First-principles data

- Ti3NiRh2 (space group P4/mmm), on the lattice of Ti3IrRh2: r2SCAN avg. NN distance rNN 2.674 angstrom, average distance from the Ni site to its 12 nearest neighbors 2.739 angstrom
- (110)-oriented MgZrPd2 surface (space group P4/mmm), 9.1 Å film: r2SCAN avg. NN distance rNN 2.737 angstrom, slab thickness between the outermost nuclei 7.108 angstrom, shortest interatomic distance 2.659 angstrom
- NbRuCo2 (space group P4/mmm), +3% shear strain between [001] and [110]: r2SCAN avg. NN distance rNN 2.590 angstrom, distance from ruthenium to the closest atom in its first coordination shell 2.590 angstrom, distance from ruthenium to the furthest atom in its first coordination sphere 2.646 angstrom
- (100)-oriented CaFeO2Cl surface (space group C2/m), 18.7 Å film: r2SCAN (remark: not the ground state) avg. NN distance rNN 2.141 angstrom, slab thickness between the outermost nuclei 18.62 angstrom, shortest interatomic distance 1.732 angstrom
- CuAl3 (space group R-3m), (11-20) surface, 7.0 Å film: r2SCAN avg. NN distance rNN 2.609 angstrom, slab thickness between the outermost nuclei 5.557 angstrom, shortest interatomic distance 2.456 angstrom
- FeTlO3 (space group R-3), +2.25% shear strain between [1-100] and [11-20]: r2SCAN avg. NN distance rNN 1.953 angstrom, distance from iron to the closest atom in its first coordination shell 1.839 angstrom, distance from iron to the furthest atom in its first coordination sphere 1.852 angstrom